Calculated properties

Within PBEsol+DMFT, ORuZr₃ [Cmcm] is found to have an electronic heat capacity coefficient γ of 6.110 mJ/(mol K²).